DFT results

r2SCAN+rVV10 gives Mg2Al2Se5 (P21) a total magnetic moment of 0.00 μB per formula unit.
r2SCAN+rVV10 gives tetragonal Th₅SbTe₄ (I4/m) a total magnetic moment of 0.00 μB per formula unit.
r²SCAN gives trigonal HfSc₂N (P3m1) (remark: the magnetic order is undecided) a total magnetic moment of 0.02 μB per formula unit.
r²SCAN gives LaCuSe2 (P3m1) a total magnetic moment of 0.00 μB per formula unit.
r²SCAN predicts that Fe3B4 (Immm) has a total magnetic moment of 0.00 μB per formula unit.
r2SCAN+rVV10 predicts that monoclinic SnCdCu₂Se₂S₂ (C2) has a total magnetic moment of 0.00 μB per formula unit.
GGA-PBEsol predicts that cubic CrLa₃O (Pm3̄m) (remark: another spin order may be lower) has a total magnetic moment of 3.48 μB per formula unit.
r²SCAN predicts that hexagonal NiMnAs (P6̄2m) has a total magnetic moment of 0.00 μB per formula unit.
HSE06+D3 gives orthorhombic BiZnHgI (Pmma) a total magnetic moment of 0.00 μB per formula unit.
r²SCAN gives trigonal AlMn₈Zr₂Hf (P3m1) a total magnetic moment of 0.00 μB per formula unit.
r²SCAN predicts that trigonal Ca₆SbB₂O₆As (P3̄m1) has a total magnetic moment of 0.00 μB per formula unit.
r²SCAN predicts that Ba2Sr2Mg (I4/mmm) has a total magnetic moment of 0.51 μB per formula unit.
r2SCAN+rVV10 gives rhombohedral AuNdS₂ (R3̄m) (remark: 4f moments left out) a total magnetic moment of 0.00 μB per formula unit.
r²SCAN gives tetragonal VBa₂S₂Se₂ (I4/mmm) (remark: another spin order may be lower) a total magnetic moment of 1.00 μB per formula unit.
r²SCAN predicts that orthorhombic Au₄MnTi (Cmmm) (remark: another spin order may be lower) has a total magnetic moment of 4.75 μB per formula unit.
HSE predicts that triclinic SnCa₄N₄ (P1̄) has a total magnetic moment of 0.00 μB per formula unit.
r2SCAN+U gives monoclinic NiMgGe₂O₆ (C2/c) a total magnetic moment of 0.00 μB per formula unit.
GGA-PBE gives tetragonal NbVO₄ (I4₁md) a total magnetic moment of 2.00 μB per formula unit.
r²SCAN gives orthorhombic CuCoZr (Cmcm) a total magnetic moment of 0.00 μB per formula unit.
PBE+U gives orthorhombic MnCrSr₂O₅ (Ima2) (remark: another spin order may be lower) a total magnetic moment of 7.00 μB per formula unit.
BLYP gives cubic Cr₂₃C₆ (Fm3̄m) a total magnetic moment of 0.00 μB per formula unit.
r²SCAN predicts that CaNi4C (P6/mmm) has a total magnetic moment of 0.00 μB per formula unit.
r²SCAN predicts that orthorhombic In₃Rh₂As (Fmm2) has a total magnetic moment of 0.00 μB per formula unit.
r²SCAN gives hexagonal Zn₃NiNb₂ (P6₃/mmc) a total magnetic moment of 1.12 μB per formula unit.